Computed values

Within r2SCAN meta-GGA, Pt<sub>6</sub>TiSc in P4/mmm is found to have an interband ε2 (0.5 eV) of 15, an interband ε2 (0.75 eV) of 23, an interband ε2 (1 eV) of 29, an interband ε2 (1.25 eV) of 34, an interband ε2 (1.5 eV) of 34 and an interband ε2 (2 eV) of 33.